compound & space group & system & method & remark & result \\
\hline
CuPt$_{7}$ & Fm-3m & - & r²SCAN & - & shear modulus 76 GPa; Young's modulus E 209 GPa \\
TaSr$_{2}$O$_{3}$N & Cmcm & - & r²SCAN & - & shear modulus 77.5 GPa; Young's modulus E 196 GPa; transverse contraction ratio 0.27; density 6.72 g/cm^3; bulk modulus 139 GPa; universal anisotropy factor A$_{U}$ 0.17 \\
Zn$_{4}$Pd & Cmmm & - & r²SCAN & - & average Bader volume of Pd 17.1 Å^3; average Bader volume of Zn 13.5 Å^3 \\
CuRbCs$_{4}$Sb$_{2}$ & R-3m & - & r2SCAN+rVV10 & - & energy above the convex hull 32 meV/atom; cohesive energy per atom 2.19 eV/atom; density 4.50 g/cm^3; DFT+SOC formation energy -0.486 eV/atom \\
GaAlPN & Pmm2 & - & PET-MAD-S 1.6 (machine-learned potential) & - & bulk modulus K 124 GPa \\
CuBiOSe & P4/nmm & - & phonons at Γ and the response to a field (r2SCAN) & - & static dielectric constant ε$_{s}$ (AMSET input) 103.7; effective polar-mode energy E$_{po}$ 27 meV \\
Fe$_{2}$HgCl$_{8}$ & C2/m & - & r2SCAN+U+rVV10 & - & maximum integrated spin magnetization within an atomic sphere 3.86 Bohr magnetons \\
FeCrLaC$_{2}$ & I-4m2 & - & r²SCAN & - & average Bader volume of La 20.4 Å^3; average Bader volume of Cr 8.9 Å^3; average Bader volume of Fe 9.9 Å^3; average Bader volume of C 12.8 Å^3 \\
GaCaSrGeN & P2$_{1}$/m & - & r²SCAN & - & shortest Ga–N distance 1.88 Å; shortest Ca–N distance 2.33 Å; shortest Ga–Ge distance 2.43 Å; shortest Sr–N distance 2.70 Å \\
PtLa$_{6}$As$_{2}$ & P-62m & - & r2SCAN+rVV10 & - & average net Bader charge per La atom 0.95 e; average net Bader charge per Pt atom -2.14 e; average net Bader charge per As atom -1.78 e \\
ZnAsF$_{5}$ & C2/c & interstitial F ($\mathrm{F_{i}}$), under the most favorable growth conditions for the defect & r2SCAN with HSE06 band edges & - & ΔH$_{f}$ (E$_{F}$ = E$_{VBM}$ + E$_{g}$/2) 0.23 eV \\
Mo$_{3}$InSe$_{3}$ & P6$_{3}$/m & - & r²SCAN & - & root-mean-square displacement of In along one axis at 298 K 0.242 Å; root-mean-square displacement of Mo along one axis at 298 K 0.082 Å; root-mean-square displacement of Se along one axis at 298 K 0.105 Å \\
Ba$_{4}$GeBi$_{4}$ & P4$_{2}$/nmc & - & r2SCAN+rVV10 & - & average Bader volume of Ba 31.6 Å^3; average Bader volume of Ge 22.9 Å^3; average Bader volume of Bi 55.5 Å^3 \\
WO2(SeO3) & Cc & - & r²SCAN & - & bulk modulus K 50 GPa \\
BaCrTeO6 & C2 & - & r²SCAN & - & elastic constant C$_{46}$ -22.4 GPa \\
Rh$_{3}$Co$_{3}$V$_{2}$ & Pmmm & - & r2SCAN + SOC & - & spin contribution to the magnetization 0.40 T \\
CdSbBr & P2$_{1}$/m & - & PET-OMAD-S+D3(BJ) (machine-learned potential) & doubtful: this method may have relaxed the cell to another structure than the given one & atomic volume 28.8 A^3/atom \\
Mg$_{2}$SbN & P6$_{3}$/mmc & - & r²SCAN & - & CIE L* 78; a* value -7; CIE b* 10; CIE 1976 a,b chroma 12 \\
TlBiC$_{2}$O$_{6}$ & C2/c & - & HSE06 & - & computed minimum vertical gap between the valence and conduction bands 5.06 eV; computed SOC-corrected band gap 4.20 eV; computed lowest direct energy gap with spin–orbit effects 4.20 eV \\
InZn$_{5}$Ca$_{12}$ & Immm & (101) facet, top layer In, then Zn & r²SCAN & - & work function 3.40 eV \\
Sr$_{3}$YB$_{3}$O$_{9}$ & R-3 & at 300 kelvin & r²SCAN & - & cubic anharmonicity of the forces at classical thermal amplitudes as a percentage of the harmonic term 14; percentage contribution of four-phonon processes to the scattering of heat-carrying phonons 22; percent of lattice heat conduction due to interband phonon tunneling 44 \\
IrNiFe$_{6}$ & P4/mmm & - & r²SCAN & - & ε$_{2}$^inter(3 eV) 15; ε$_{2}$^inter(5 eV) 6.9 \\
IrSiS & P2$_{1}$/c & N-for-S substitution ($\mathrm{N_{S}}$), under the most favorable growth conditions for the defect & r2SCAN with HSE06 band edges & - & ΔH$_{f}$ (E$_{F}$ = E$_{VBM}$ + E$_{g}$/2) 3.52 eV \\
CsRbRuCl4Br2 & I-4m2 & - & PBEsol & - & elastic stiffness coefficient c$_{13}$ 9.41 GPa; elastic stiffness coefficient c$_{33}$ 17.15 GPa; elastic stiffness coefficient c$_{44}$ 7.94 GPa; highest spin magnetic moment among all atomic sites 1.303 Bohr magnetons; VRH Poisson's ratio 0.281; polycrystalline longitudinal elastic wave velocity v$_{l}$ 2.327 km/s \\
TiS$_{2}$ & R-3m & H interstitial defect ($\mathrm{H_{i}}$), under the most favorable growth conditions for the defect & r2SCAN+rVV10 with HSE06 band edges & - & E$_{f}$(q = +1, E$_{F}$ = E$_{VBM}$) 0.38 eV; E$_{f}$(q = 0, E$_{F}$ = E$_{VBM}$) 1.03 eV \\
Ni3Al8 & C2/m & neutral Al vacancy (site 4 of 4), 33-atom cell & LDA & - & DOS within ~0.4 eV of E$_{F}$ 0.477 states/eV per atom \\
Co$_{9}$ErSi$_{2}$ & I4$_{1}$/amd & - & r²SCAN & - & g(E$_{F}$) 0.80 per eV per atom \\
Cs$_{2}$SCl$_{2}$Br$_{4}$ & I4/mmm & - & PBEsol & without LO-TO splitting & highest optical phonon frequency at Γ 319 cm-1 \\
PdCu4Sb & F-43m & - & r²SCAN & - & ħω_p 5.92 eV; root-mean-square Fermi velocity 7.09 ×10⁵ m/s; ρ·λ 10.3 ×10⁻¹⁶ Ω m² \\
Ru$_{2}$YBC & Cmcm & - & r²SCAN & - & CIE L* 78; a* value 1; CIE b* 2; CIE 1976 a,b chroma 2 \\
Al2SnCl8 & C2/c & - & r2SCAN+rVV10 & - & shortest Al–Cl distance 2.12 Å; shortest Sn–Cl distance 2.87 Å \\
K2LiYI6 & Fm-3m & - & DSH & - & computed band gap E$_{g}$ 5.34 eV \\